First-principles data

Compound	Theory	Remark	Result
a-(Ta2O5)0.574(HfO2)0.361(Nb2O5)0.066	r²SCAN+rVV10	a learned potential made the glass	harmonic lattice specific heat C_V at 500 K 0.352 J/(g K); harmonic lattice specific heat C_V at 600 K 0.364 J/(g K)
amorphous Co73Zr15B12 alloy	r²SCAN	a learned potential made the glass	harmonic lattice specific heat C_V at 100 K 0.224 J/(g K); harmonic lattice specific heat C_V at 150 K 0.301 J/(g K); harmonic lattice specific heat C_V at 200 K 0.343 J/(g K); harmonic lattice specific heat C_V at 250 K 0.368 J/(g K); harmonic lattice specific heat C_V at 300 K 0.384 J/(g K); harmonic lattice specific heat C_V at 400 K 0.402 J/(g K)
a-Si0.85Al0.15O0.77N0.77	r²SCAN+rVV10	a learned potential made the glass	harmonic lattice specific heat C_V at 100 K 0.198 J/(g K); harmonic lattice specific heat C_V at 150 K 0.353 J/(g K); harmonic lattice specific heat C_V at 200 K 0.493 J/(g K); harmonic lattice specific heat C_V at 250 K 0.613 J/(g K); harmonic lattice specific heat C_V at 300 K 0.714 J/(g K); harmonic lattice specific heat C_V at 400 K 0.867 J/(g K)
amorphous La53Zr40Ta7 oxide	r²SCAN+rVV10	a learned potential made the glass	harmonic lattice specific heat C_V at 500 K 0.420 J/(g K); harmonic lattice specific heat C_V at 600 K 0.430 J/(g K)
a-(Al2O3)0.299(BaO)0.494(HfO2)0.208	r²SCAN+rVV10	a learned potential made the glass	harmonic lattice specific heat C_V at 500 K 0.456 J/(g K); harmonic lattice specific heat C_V at 600 K 0.472 J/(g K)
a-(ZnO)0.19(TeO2)0.81	r²SCAN+rVV10	a learned potential made the glass	harmonic lattice specific heat C_V at 500 K 0.439 J/(g K); harmonic lattice specific heat C_V at 600 K 0.451 J/(g K)
amorphous W56N39Zr5	r²SCAN	a learned potential made the glass	harmonic lattice specific heat C_V at 100 K 0.0994 J/(g K); harmonic lattice specific heat C_V at 150 K 0.130 J/(g K); harmonic lattice specific heat C_V at 200 K 0.152 J/(g K); harmonic lattice specific heat C_V at 250 K 0.168 J/(g K); harmonic lattice specific heat C_V at 300 K 0.180 J/(g K); harmonic lattice specific heat C_V at 400 K 0.195 J/(g K)
a-(HfO2)0.575(Y2O3)0.198(SiO2)0.228	r²SCAN+rVV10	a learned potential made the glass	harmonic lattice specific heat C_V at 500 K 0.414 J/(g K); harmonic lattice specific heat C_V at 600 K 0.430 J/(g K)
a-(Al2O3)0.61(Nb2O5)0.39	r²SCAN+rVV10	a learned potential made the glass	harmonic lattice specific heat C_V at 500 K 0.741 J/(g K); harmonic lattice specific heat C_V at 600 K 0.776 J/(g K)
amorphous Ca70La30 alloy (at.%)	r²SCAN	a learned potential made the glass; some cells are partly ordered	harmonic lattice specific heat C_V at 100 K 0.299 J/(g K); harmonic lattice specific heat C_V at 150 K 0.329 J/(g K); harmonic lattice specific heat C_V at 200 K 0.341 J/(g K); harmonic lattice specific heat C_V at 250 K 0.347 J/(g K); harmonic lattice specific heat C_V at 300 K 0.350 J/(g K); harmonic lattice specific heat C_V at 400 K 0.353 J/(g K)
amorphous Sr40Al30Si30 oxide	r²SCAN+rVV10	a learned potential made the glass	harmonic lattice specific heat C_V at 100 K 0.245 J/(g K); harmonic lattice specific heat C_V at 150 K 0.356 J/(g K); harmonic lattice specific heat C_V at 200 K 0.443 J/(g K); harmonic lattice specific heat C_V at 250 K 0.512 J/(g K); harmonic lattice specific heat C_V at 300 K 0.567 J/(g K); harmonic lattice specific heat C_V at 400 K 0.644 J/(g K)
amorphous Hf90Al10 oxynitride with 14% N	r²SCAN+rVV10	a learned potential made the glass	harmonic lattice specific heat C_V at 100 K 0.116 J/(g K); harmonic lattice specific heat C_V at 150 K 0.171 J/(g K); harmonic lattice specific heat C_V at 200 K 0.215 J/(g K); harmonic lattice specific heat C_V at 250 K 0.249 J/(g K); harmonic lattice specific heat C_V at 300 K 0.274 J/(g K); harmonic lattice specific heat C_V at 400 K 0.307 J/(g K)